Calculated properties

## Ga4AlP4As in Imm2, ε_biax = +0.8% in the (010) plane
r2SCAN results
lattice parameter a: 3.921 angstrom
b-axis lattice constant: 3.875 angstrom
cell parameter along the c axis: 27.70 angstrom
calculated density: 3.983 g/cc
average nearest-neighbor distance ⟨dNN⟩: 2.382 angstrom
shortest Ga nearest-neighbour distance: 2.373 angstrom